Calculations on non-crystalline Si₄₆Se₅₄ with r²SCAN+rVV10 (remark: a learned potential made the glass) yield a density of 3.22 g/cm³.
With a learned potential, we obtain for non-crystalline Si₀.₈Al₀.₂O₁.₁₁₄N₀.₅₂₄ a density of 2.622 g/cm³, an atomic number density of 78.539 atoms/nm³ and an average cation CN of 4.019.
Calculations on Ba₃Lu₄O₉ (R3) with r2SCAN yield a density of 8.07 g/cm³ and a cohesive energy of 6.55 eV/atom.
Calculations on Co₂₄Pt₅ (I4̄3m) with r2SCAN yield a density of 11.76 g/cm³, an E_hull (compound itself excluded from the hull) of 43 meV/atom, a cohesive energy of 4.93 eV/atom and a total DOS at the Fermi energy of 0.87 per eV per atom.